DFT results

PET-OMat-S (machine-learned potential) run on monoclinic Nb6C5 finished: unit cell volume (22 atoms) = 273.4 Å³, volume per atom = 12.43 Å³
DFT (PBE) run on PdPtTe2 (#12) finished: unit-cell volume (Z = 4) = 379.7 Å³